Calculated properties

## scheelite-type barium tungsten oxide in I4$_1$/a
HSE06 hybrid DFT results
cell volume: 407.2 Å³
number of formula units Z: 4

## calcium squarate in I4$_1$/amd
r2SCAN meta-GGA results
cell volume: 488.7 Å³
number of formula units Z: 4

## wurtzite beryllium telluride
HSE06+D3 results
cell volume: 85.04 Å³
number of atoms in the cell: 4

## InGaBi2 in Pmm2
OFR2 results
cell volume (4 atoms): 109.3 Å³

## L12 CoPt$_3$
PET-OMat-S (machine-learned potential) results
cell volume: 58.52 Å³
number of formula units Z: 1

## Rh$_3$O$_5$F in Pmn2$_1$
DFT (PBE) results
cell volume (18 atoms): 197.1 Å³

## Ti$_5$Cr in P$\bar{1}$
SevenNet-l3i5 (machine-learned potential) results
cell volume (6 atoms): 97.38 Å³
volume per atom: 16.23 Å³

## 3C-SiC in F-43m
DFT (PBE) results
cell volume: 83.90 Å³
number of atoms in the cell: 8

## WMoN$_2$ in Pmm2
DFT (PBE) results
cell volume (4 atoms): 41.08 Å³

## hexagonal germanium(IV) oxide
PET-MAD-S 1.6 (machine-learned potential) results
cell volume (9 atoms): 123.2 Å³

## La$_3$CuN in P4/mmm
DFT (PBEsol) results
cell volume: 112.8 Å³
number of atoms in the cell: 5

## AgTiAl$_2$ in P$\bar{6}$m2
r2SCAN meta-GGA results
cell volume (Z = 1): 65.18 Å³
volume per atom: 16.29 Å³

## PtGeI$_6$ in R$\bar{3}$
rev-vdW-DF2 results
cell volume (hexagonal axes, Z = 3): 819.6 Å³

## L12 Fe3Al in Pm-3m
r2SCAN meta-GGA results
cell volume: 48.36 Å³
number of atoms in the cell: 4

## Cs3NaAg2As2 in Pm
r²SCAN+rVV10 results
cell volume (8 atoms): 268.7 Å³

## 6H-B phase of Ba$_3$NiSb$_2$O$_9$
r²SCAN+D4 results
cell volume: 414.6 Å³
number of atoms in the cell: 30